Fe3NiS6 in R-3 by DFT-r2SCAN (remark: another spin order may be lower) -> net magnetic moment 4.21 μB per formula unit
InZr3N2 in P63/mmc by r²SCAN+rVV10 -> total magnetic moment per formula unit 0.00 μB